First-principles data

Within HSE, CsRbAg6Te4 in C2/m (uniaxial strain ε = -1.6% along [001]) is found to have a longest distance from Ag to its first shell of neighbours of 3.094 Å and a mean transverse strain of 0.687 %.
AuAgIn3Sn in Pmm2 was studied in r²SCAN, where its longest distance from Ag to its first shell of neighbours equals 2.880 Å.